Cr₃Si(110) [Pm3̄n] grown on HfSe₃(001) [P2₁/m] was studied in r2SCAN+rVV10, where its closest atomic contact across the interface equals 2.27 angstrom and its potential step due to the interface dipole equals -0.56 eV.

Within r2SCAN+rVV10, P6/mmm AlB2(10-11) on F-43m BN(110) is found to have a closest atomic contact across the interface of 1.55 angstrom and a potential step due to the interface dipole of -0.63 eV.

Within r2SCAN+rVV10, Y₅Si₃(101̄0) [P6₃/mcm] grown on NbP(001) [I4₁md] is found to have a closest atomic contact across the interface of 2.59 angstrom.

Within r2SCAN+rVV10, VNi₃(001) [I4/mmm] grown on WO₃(001) [P4/nmm] is found to have a closest atomic contact across the interface of 1.92 angstrom and a potential step due to the interface dipole of -1.62 eV.

NdPt₂(110) [Fd3̄m] grown on Li₃N(101̄0) [P6/mmm] was studied in r2SCAN+rVV10, where its closest atomic contact across the interface equals 2.15 angstrom and its potential step due to the interface dipole equals 2.38 eV.

Ag₃Sn(100) [Pmmn] grown on 4H SiC(101̄0) was studied in r2SCAN+rVV10, where its closest atomic contact across the interface equals 2.18 angstrom and its potential step due to the interface dipole equals -0.76 eV.

Sn(100) [I4₁/amd] grown on ScAl₃N₄(010) [Cm] [wurtzite (11-20)] was studied in r2SCAN+rVV10, where its closest atomic contact across the interface equals 2.25 angstrom and its potential step due to the interface dipole equals 1.09 eV.

Within r2SCAN+rVV10, I4/mmm Gd2BiO2(001) on C2221 BaNb2O6(021) is found to have a closest atomic contact across the interface of 2.18 angstrom and a potential step due to the interface dipole of 0.82 eV.

HoTl(110) [Pm3̄m] grown on InAs(110) [F4̄3m] was studied in r2SCAN+rVV10, where its closest atomic contact across the interface equals 2.78 angstrom and its potential step due to the interface dipole equals -0.54 eV.

Within r2SCAN+rVV10, R-3m Pt3Te4(0001) on P63/mcm Zr5Al3C(0001) is found to have a closest atomic contact across the interface of 2.73 angstrom.

Within r2SCAN+rVV10, V(100) [Im3̄m] grown on MgO(100) [Fm3̄m], coincidence cell 2 is found to have a closest atomic contact across the interface of 2.17 angstrom and a potential step due to the interface dipole of 2.24 eV.

Within r2SCAN+rVV10, Cu₃Sn(100) [Pmmn] grown on YFeO₃(110) [Pnma] is found to have a closest atomic contact across the interface of 1.95 angstrom and a potential step due to the interface dipole of 0.32 eV.

Within r2SCAN+rVV10, HfC(100) [Fm3̄m] grown on Te₂O₅(001) [P2₁] is found to have a closest atomic contact across the interface of 2.03 angstrom and a potential step due to the interface dipole of -2.06 eV.

ThSe(100) [Fm3̄m] grown on SnO₂(100) [P4₂/mnm] was studied in r2SCAN+rVV10, where its closest atomic contact across the interface equals 2.09 angstrom and its potential step due to the interface dipole equals -3.01 eV.

Within r2SCAN+rVV10, NbIr(101) [P4/mmm] grown on Ca₄Bi₂O(001) [I4/mmm] is found to have a closest atomic contact across the interface of 2.86 angstrom and a potential step due to the interface dipole of 0.93 eV.

Within r2SCAN+rVV10, Pa(110) [I4/mmm] grown on CdS(0001)A [P6₃mc] is found to have a closest atomic contact across the interface of 2.55 angstrom and a potential step due to the interface dipole of -0.49 eV.

NiGe(101) [Pnma] grown on Ag₃AsS₃(112̄0) [R3c] was studied in r2SCAN+rVV10, where its closest atomic contact across the interface equals 2.21 angstrom and its potential step due to the interface dipole equals -0.227 eV.

Nb₅Si₃(110) [I4/mcm] grown on AlAsO₄(011̄2) [P3₁21] was studied in r2SCAN+rVV10, where its closest atomic contact across the interface equals 2.16 angstrom and its potential step due to the interface dipole equals -1.12 eV.

Within r2SCAN+rVV10, TaC(100) [Fm3̄m] grown on HfSe₂(0001) [P3̄m1] is found to have a closest atomic contact across the interface of 2.84 angstrom and a potential step due to the interface dipole of -1.33 eV.

Within r2SCAN+rVV10, Ti₂N(111) [P4₂/mnm] grown on GaP(110) [F4̄3m] is found to have a closest atomic contact across the interface of 2.40 angstrom and a potential step due to the interface dipole of -0.113 eV.

Fm-3m TaC(100) on P-3m1 HfS2(0001) was studied in r2SCAN+rVV10, where its closest atomic contact across the interface equals 2.71 angstrom and its potential step due to the interface dipole equals -1.54 eV.

Ti₉Se₂(010) [Pbam] grown on PtO₂(100) [Pnnm] was studied in r2SCAN+rVV10, where its closest atomic contact across the interface equals 1.78 angstrom and its potential step due to the interface dipole equals -2.95 eV.

V(100) [Im3̄m] grown on RuSi(100) [P2₁3] was studied in r2SCAN+rVV10, where its closest atomic contact across the interface equals 2.28 angstrom and its potential step due to the interface dipole equals -0.850 eV.

Ni₃P(110) [I4̄] grown on As₂Se₃(010) [P2₁/c] was studied in r2SCAN+rVV10, where its closest atomic contact across the interface equals 2.31 angstrom and its potential step due to the interface dipole equals 0.05 eV.